{"formula": "TiBiO₃Cl", "sg": "C2/m", "xc": "r2SCAN shifted to the HSE06 gap + SOC", "refractive index at 589 nm (at 34° from c)": 2.31, "refractive index at 589 nm (along b)": 2.44, "refractive index at 589 nm (at 15° from a)": 2.48}
{"formula": "NiCuF₅", "sg": "P1̄", "xc": "r2SCAN+U", "net magnetic moment [μB/atom]": 0.29}